Simulation summary

Within HISS, orthorhombic ordered PbSe₀.₅Te₀.₅ (No. 25) (under uniaxial strain of +0.8% in the [010] direction) is found to have an atomic volume of 33 Å³ per atom.

elpasolite Cs₂F₆GaK was studied in SCAN, where its calculated smallest valence-to-conduction band gap at the same k-point equals 7.229 eV.

monoclinic C₄H₄N₂S₂ (No. 14) was studied in DFT-r2SCAN, where its r2SCAN gap without SOC equals 2.54 eV.

Within HSEsol, trigonal ordered Mg₀.₂₅Zn₀.₇₅S₀.₅Se₀.₅ (No. 156) (keeping the CdZn₃S₂Se₂ lattice) is found to have a calculated smallest valence-to-conduction band gap at the same k-point of 2.487 eV.

Within DFT-HSE06, Ba2GaNpO6 (Fm-3m) is found to have a calculated energy gap of 2.5 eV.

Within DFT-r2SCAN, tetragonal GaGeLaZn₂ (No. 129) is found to have a NN Zn–Ge separation of 2.47 angstrom, a NN Zn–Ga separation of 2.54 angstrom and a NN La–Ge separation of 3.28 angstrom.

hexagonal GaLa₆Sb₂ (No. 189) was studied in r²SCAN+rVV10, where its fractional change in magnetic moment per fractional change in volume equals 0.77 and its bulk modulus (K) equals 48.9 GPa.

Within DFT-HSE06, zirconium incorporated on the silicon site in Si₀.₄N₀.₄O₀.₂ glass (averaged over sites) (remark: this method failed its lab check in oxides; a learned potential made the glass; the carrier often lies away from the defect) is found to have an ε(0/+) − Ev of 0.50 eV and an Ec − ε(0/+) of 4.18 eV.

rhombohedral Au₆GeSn₁₂ (No. 148) was studied in DFT-r2SCAN, where its total DOS at the Fermi energy calculated with SOC equals 0.33 per eV per atom.

Within r²SCAN with spin–orbit coupling, hole transport in alpha-tin(II) pyrophosphate is found to have a max. power factor/τ (T = 300 K) of 14 ×10¹⁰ W/(m K² s), a max. power factor/τ (T = 600 K) of 27 ×10¹⁰ W/(m K² s) and a max. power factor/τ (T = 900 K) of 32 ×10¹⁰ W/(m K² s).

Within SevenNet-0 (machine-learned potential), a neutral vacancy on the calcium sublattice in tetragonal AlCa₂Zn₇ (No. 115) (relative to the pure elements, supercell of 30 atoms) is found to have a defect formation energy of 2.6 eV.

The (001) surface of C5H4 (P21/m) was studied in r²SCAN+rVV10, where its VBM depth below vacuum equals 4.6 eV.

Holes in LiTbO2 (Pnma) was studied in r²SCAN with spin–orbit coupling (remark: The holes are so heavy that they may hop rather than move in bands, which the calculation assumes), where its max. power factor/τ (T = 300 K) equals 24 ×10¹⁰ W/(m K² s), its max. power factor/τ (T = 600 K) equals 30 ×10¹⁰ W/(m K² s) and its max. power factor/τ (T = 900 K) equals 31 ×10¹⁰ W/(m K² s).

tetragonal dichromium boride was studied in DFT-HSE06, where its ΔEf equals 0.3 eV/atom.

Within r²SCAN+rVV10 with HSE06 band edges, a cubic BaO(100)/palmierite-type Ba₃P₂O₈(011̄5) stack is found to have a ΔEv (BaO relative to Ba₃P₂O₈) of 2.17 eV and a ΔEc (BaO relative to Ba₃P₂O₈) of -1.67 eV.

monoclinic KO₇Pu₂ (No. 6) was studied in r²SCAN+U, where its electron occupation of the 2p subshell per oxygen atom equals 4.4 and its DOS-weighted average of E − E_VBM over occupied O 2p states equals -2.66 eV.